{"compound": "AgPdF4", "space_group": "P21/c", "method": "r²SCAN", "average on-site plus induced spin moment μs per Pd [μ_B]": 1}
{"compound": "Cs2Pu3Se6", "space_group": "C2/m", "method": "r²SCAN+rVV10", "average Cs Bader charge [e]": 0.80, "average Pu Bader charge [e]": 1.79, "average Se Bader charge [e]": -1.16}
{"compound": "F3 Pd1 Tl1", "space_group": "Pm-3m, #221", "method": "r²SCAN", "unit-cell parameter a [angstrom]": 4.273, "measured": "a = 4.3 Å (perovskite)"}
{"compound": "O3 Rb2 Sn1", "space_group": "Cmcm, #63", "method": "HSE", "calculated minimum direct band gap [eV]": 3.93, "calculated Eg (with SOC) [eV]": 3.94, "calculated minimum vertical band gap in the presence of SOC [eV]": 3.94}
{"compound": "Cu1 Li2 S4 Si1", "space_group": "Pmn2_1, #31", "method": "r²SCAN", "calculated minimum direct band gap [eV]": 0.20}
{"compound": "Au1 Ca1 Ga1 La1", "space_group": "F-43m, #216", "method": "HSE", "density of states within about 0.2 eV of the Fermi energy [states/eV per atom]": 0.473, "mean magnitude of the group velocity on the Fermi surface [10⁵ m/s]": 6.466}
{"compound": "ordered Ga0.25Al0.75N", "space_group": "Cm, #8", "system": "antisite N on the Al sublattice (N_Al), Wyck. 2a, frac. coords. 0.5 0 0.5", "method": "r²SCAN with HSE06 band edges", "remark": "further charges may be stable", "zero-phonon line for electron capture in charge state +1 [eV]": 2.62, "relaxation energy E_rel (electron capture, initial charge +1) [eV]": 0.82, "mean phonon energy Eph for capture of an electron by the +1 charge state [meV]": 63, "Huang–Rhys factor (lower bound) for electron capture in the +1 charge state": 13.1, "classical CC-diagram barrier to nonradiative electron trapping by a defect of charge +1 [eV]": 0.97, "free-to-bound emission peak (radiative electron capture, initial q = +1) [eV]": 1.79}
{"compound": "Al1 Ca2 Na5 O16 P4", "space_group": "Cc, #9", "method": "r²SCAN", "energy above hull (E_hull) [meV/atom]": 3, "cohesive energy (E_coh) [eV per atom]": 5.32, "calculated density [g/cc]": 2.85}
{"compound": "Ca8PN4", "space_group": "F-43m", "method": "r²SCAN", "principal component of the electric field gradient at the phosphorus site [×10²¹ V/m²]": 0.00, "principal component of the electric field gradient at the nitrogen site [×10²¹ V/m²]": -0.83, "N quadrupolar asymmetry parameter ηQ": 0.00, "unsigned quadrupole coupling constant (QCC) of N [MHz]": 0.409, "position of the highest-frequency peak in the nitrogen NQR spectrum [MHz]": 0.306}
{"compound": "MgMoRu2", "space_group": "P4/mmm", "method": "r²SCAN", "Re εr at 633 nm wavelength": 10, "ε″(633 nm)": 35}
{"compound": "Ga2 Mn2 Se5", "space_group": "P-3m1, #164", "method": "r²SCAN+rVV10 shifted to the HSE06 gap", "calculated absorption threshold measured from the band-gap energy [eV]": 0.90, "direct optical absorption onset E_onset at 10 μm⁻¹ [eV]": 2.60, "direct absorption coefficient at 589 nm [per μm]": 3.0, "ideal solar cell efficiency for a 0.5 μm thick absorber with direct absorption only [%]": 10.7}
{"compound": "alpha-GaGeTe", "method": "r²SCAN", "high-frequency dielectric constant": 10.28}
{"compound": "ordered Hg0.4Cd0.4Zn0.2Te", "space_group": "I-4m2, #119", "system": "free holes", "method": "HSE06 with spin–orbit coupling", "thermoelectric power (TEP) at 300 K with doping of 1e+18 per cubic centimetre [μV K⁻¹]": 401, "thermoelectric power (TEP) at 300 K with doping of 1e+19 per cubic centimetre [μV K⁻¹]": 227, "thermoelectric power (TEP) at 300 K with doping of 1e+20 per cubic centimetre [μV K⁻¹]": 91, "thermoelectric power (TEP) at 300 K with doping of 1e+21 per cubic centimetre [μV K⁻¹]": 26}
{"compound": "Ca3Ga3TaSi2O14", "space_group": "P321", "method": "r²SCAN", "electron eff. mass (ab plane) [m_0]": 1.5, "electron effective mass along c [m_0]": 0.45}
{"compound": "ordered Sn1.5Ge1.5Cl8", "space_group": "P1, #1", "system": "uniaxially strained by +4.5% along [100]", "method": "DFT-LDA", "calculated band-gap energy [eV]": 1.4}
{"compound": "Cu7 La1 O12(100) slab", "space_group": "Im-3, #204", "system": "outermost layer half a layer of O, subsurface 2 O and 4 Cu, from the bulk band edges", "method": "HSE", "surface EA [eV]": 5.3}
{"compound": "Al1 Ca1 Si1", "space_group": "I4_1md, #109", "method": "r²SCAN", "resistivity ρ at 300 K [uOhm cm]": 73}
{"compound": "O4 Rb4 Ru1", "space_group": "C2/m, #12", "method": "r²SCAN", "average volume of rubidium atoms by Bader partitioning [Å³]": 26.0, "average volume of ruthenium atoms by Bader partitioning [Å³]": 17.9, "average volume of oxygen atoms by Bader partitioning [Å³]": 17.0}
{"compound": "La6Bi3Sb2Te", "space_group": "C2/m", "method": "r²SCAN+rVV10", "electronic DOS at the Fermi energy [per eV per atom]": 0.24}
{"compound": "O11 Zr6(100) slab", "space_group": "Pmm2, #25", "system": "outermost layer Zr3O6, subsurface Zr3O5, from the bulk band edges", "method": "r²SCAN", "surface ionization energy [eV]": 3.0}
{"compound": "Au2 La3 Sn2", "space_group": "C2/m, #12", "method": "r²SCAN", "Re εr at 633 nm wavelength": 0.64, "ε″(633 nm)": 15}
{"compound": "cubic Ag2O(100)/rhombohedral MgCO3(10-14) heterostructure", "method": "r²SCAN+rVV10 with HSE06 band edges", "valence band offset (Ag2O relative to MgCO3) [eV]": 2.54, "conduction band offset (Ag2O relative to MgCO3) [eV]": -3.58}
{"compound": "La1 Se2", "space_group": "P2_1/c, #14", "method": "r²SCAN with spin–orbit coupling", "remark": "The undoped crystal's own electrons and holes change the coefficient by 10 μV/K or more up to 10¹⁸ per cm³ at 600 K and up to 10¹⁹ at 900 K, and the second set's often at heavier doping and lower temperature too. Those values hang on the gap, and on giving electrons and holes the same relaxation time. r2SCAN usually makes a gap too narrow. HSE06 gives these bands a gap of 0.66 eV", "undoped Seebeck coefficient at 300 K [μV K⁻¹]": 290, "undoped Seebeck coefficient at 600 K [μV K⁻¹]": 206, "undoped Seebeck coefficient at 900 K [μV K⁻¹]": 167}
{"compound": "Pd2 Ru1 Sc3", "space_group": "P4/mmm, #123", "method": "r²SCAN", "imaginary part of the dielectric constant due to interband transitions at 3 eV": 8.4, "imaginary part of the dielectric constant due to interband transitions at 5 eV": 12}